Simulation summary

| Formula | Space group | Case | Theory | Result | experimental value |
|---|---|---|---|---|---|
| Hf3Lu2O12Sc2 | P1, no. 1 | - | PBE | formation energy -3.5 eV/atom | - |
| AlGaO4Sr | P1, no. 1 | - | r2SCAN | volume 14 Å³/atom | - |
| MgBeSe2 | I-42d | - | r²SCAN+rVV10 | mass of the electrons' large polaron 0.431 mₑ; Fröhlich coupling α of the electrons 0.70; binding of the electrons' large polaron 36.6 meV; Fröhlich coupling α of the holes 1.06; binding of the holes' large polaron 55.8 meV; mean energy of the longitudinal polar phonons 52 meV | - |
| 2H-CSi | - | -1.2% uniaxial strain along [0001] | GFN1-xTB (tight binding) | computed smallest direct gap 4.310 eV | unstrained CSi (3C, F-43m): smallest direct gap 5.8 eV (X5v-X1c critical point transition, assigned with band calculation, reflectivity) |